Simulation summary

monoclinic CaAl2O4 [P2_1/m] by r2SCAN+D3(BJ) => lowest q = 0 optical phonon frequency ν_opt (minus sign if imaginary) 162.2 1/cm, average electronic part of the relative permittivity 3.082, isotropically averaged refractive index n(λ → ∞) 1.756 [measured: CaAl2O4 (P21/c): refractive index = 1.643 (at 589 nm, single value)]
monoclinic ICl [P2_1/c] by r2SCAN meta-GGA => computed E_g^dir 2.12 eV
orthorhombic BiMoN3 [Ama2], +2% uniaxial deformation along [100] by SevenNet-l3i5 (machine-learned potential) => volume 16.3 Å3/atom
Li2Ti2VN5 [P-1] by r2SCAN meta-GGA => formation enthalpy -1.37 eV atom⁻¹
AlB3N4 [P-4m2], -1.5% uniaxial strain along [110] by r2SCAN meta-GGA => lowest q = 0 optical phonon frequency ν_opt (minus sign if imaginary) 290.4 1/cm, average lattice thermal conductivity at 300 K 241.9 W/(m K), κ_ph(300 K) perpendicular to the c axis 282.5 W/(m K), lattice contribution to the c-axis thermal conductivity at 300 K 160.6 W/(m K), average κ_L at 300 K (isotopically pure) 271.7 W/(m K)
cubic MgCr2Te4 [Fd-3m], T/K = 600 by r2SCAN+rVV10 => κ_ph 3.8 W/(m K), monoisotopic lattice thermal conductivity 3.9 W/(m K), lattice thermal conductivity κ_L for 100 nm grains 2.3 W/(m K), lattice contribution to the thermal diffusivity 2.6 mm²/s, heat capacity at constant volume (C_v) 1.48 MJ/(m³ K), heat-capacity-weighted anharmonic phonon linewidth as a percentage of frequency 1.5
tetragonal La2ScPd4Ga3 [P-4m2] by r2SCAN meta-GGA => computed bandgap 0.00 eV
NpPO4 [P21/c], 237Np Mössbauer spectrum by r2SCAN meta-GGA => Np isomer shift relative to NpAl2 37 mm/s
stannite Cu2HgGeS4 by r2SCAN meta-GGA => root-mean-square displacement of Cu along one axis at 0 K 0.054 Å, root-mean-square displacement of Hg along one axis at 0 K 0.044 Å, root-mean-square displacement of Ge along one axis at 0 K 0.041 Å, root-mean-square displacement of S along one axis at 0 K 0.050 Å
tetragonal Nb3Cu2 [I4/mmm] by AM05 => computed bandgap 0.00 eV
tetragonal K4IrO5 [I4] by r2SCAN meta-GGA => E_coh with spin-orbit coupling 3.75 eV atom⁻¹
NiAgSb2 [P-3m1], 121Sb Mössbauer spectrum by r2SCAN meta-GGA => Sb isomer shift relative to InSb -0.93 mm/s, Sb Mössbauer quadrupole coupling constant e²qQ -2.60 mm/s, electric field gradient (EFG) V_zz at antimony nuclei 5.92 ×10²¹ V/m², EFG asymmetry parameter η at the Sb site 0.00
HgCd2S3 [Cmc21] by r2SCAN+rVV10 and r2SCAN => Fröhlich polaron constant α of conduction electrons 0.529, polaron binding energy for electrons 16 meV, polaron-renormalized electron effective mass 0.12 m₀, Frohlich coupling strength for holes 1.35, polaronic binding energy of a hole 40 meV, effective LO phonon energy ħω_LO 29 meV
Ruddlesden–Popper antiperovskite Li7O2Br3, free holes by r2SCAN+SOC => max. power factor/τ (T = 300 K) 18 ×10¹⁰ W/(m K² s), max. power factor/τ (T = 600 K) 36 ×10¹⁰ W/(m K² s), max. power factor/τ (T = 900 K) 39 ×10¹⁰ W/(m K² s)
cubic Li2AuTl [F-43m] by r2SCAN meta-GGA => computed bandgap 0.00 eV
tetragonal CuSnOS [P4/nmm] by HSE06 hybrid DFT => computed bandgap 0.00 eV